Simulation summary

Cs2PbCl2F4 (I4/mmm); r2SCAN+rVV10; unit cell volume 419.8 Å³; number of formula units Z 2; volume per atom 23.32 Å³
ordered Al0.5In1.5PO5 (P1); SevenNet-l3i5+D3(BJ) (machine-learned potential); unit cell volume (16 atoms) 202.1 Å³
IrSb2O5 (P21/c); r2SCAN+rVV10; unit cell volume 783.4 Å³; number of formula units Z 8
cobalt nickel silicide CoNi3Si8 (Cmmm); MACE-MPA-0 (machine-learned potential); conventional cell volume (24 atoms) 318.5 Å³
Sr3Pd3Cu2 (Cmcm); r2SCAN; cell volume V (Z = 4) 729.9 Å³
hexagonal Y2O3 (P-3m1); PET-MAD-S 1.6 (machine-learned potential); volume of the unit cell 67.94 Å³; number of atoms in the cell 5; volume per atom 13.59 Å³
barium titanium niobium oxide Ba2Ti3Nb4O18 (P21/c); r2SCAN; unit cell volume (Z = 2) 688.0 Å³; volume per atom 12.74 Å³
iron cobalt nickel boride Fe2CoNiB2 (Fmm2); PET-OMat-S (machine-learned potential); cell volume (24 atoms) 212.2 Å³
intermetallic Ni4RhAl5 (P4/mmm); MACE-MPA-0 (machine-learned potential); cell volume V (Z = 1) 123.3 Å³
yttrium platinum fluoride YPtF7 (P21); r2SCAN0; conventional cell volume (Z = 2) 251.8 Å³
lutetium magnesium oxide Lu2MgO4 (Fd-3m); PBE; unit cell volume 776.7 Å³; number of atoms in the cell 56; volume per atom 13.87 Å³
YOs4Si2 (P42/mnm); r2SCAN; unit cell volume 217.6 Å³; number of atoms in the cell 14
TiNbCoAl5 (P4/mmm); r2SCAN; unit-cell volume 119.7 Å³; number of formula units Z 1
Ti6Ge2Pt (P-62m); PET-MAD-S 1.6 (machine-learned potential); volume of the conventional unit cell 148.6 Å³; number of formula units Z 1
In3P2As (Imm2); r2SCAN; unit cell volume (Z = 2) 319.4 Å³
double perovskite Ba2CoMoO6; PBEsol; cell volume 512.9 Å³; number of atoms in the cell 40
ThOTe (P4/nmm); BLYP (remark: it relaxed far from the starting structure); cell volume 252.2 Å³; number of formula units Z 2
BeSiN2 (Pca21); PBEsol; unit-cell volume (16 atoms) 136.0 Å³
Al2O3 (Pna21); PET-MAD-S 1.6 (machine-learned potential); cell volume 359.8 Å³; number of formula units Z 8
ruthenium phosphide Ru3P2 (P-3m1); optB86b-vdW; unit-cell volume 69.22 Å³; number of atoms in the cell 5
Nb3Ru3SnGeSi2 (Pm); PET-OMat-S (machine-learned potential); cell volume V (10 atoms) 173.9 Å³; volume per atom 17.39 Å³
zirconium vanadium carbide Zr2V2C3 (C2/m); r2SCAN; conventional cell volume 173.9 Å³; number of atoms in the cell 14; volume per atom 12.42 Å³
intermetallic Hf3Ru6InGa2 (Immm); MACE-MPA-0 (machine-learned potential); unit-cell volume (24 atoms) 380.7 Å³
lead tin titanium oxide Pb2SnTiO6 (P4mm); PBEsol; volume of the unit cell 130.3 Å³; number of formula units Z 1